DFT results

At the r2SCAN level, Rb2Ga(IO3)6 [R-3] shows a total DOS at the Fermi energy calculated with SOC of 0.30 per eV per atom. According to r2SCAN+rVV10, Cd2Zn2TeSe3 [C2] has a magnetization M of 0.00 μB/atom.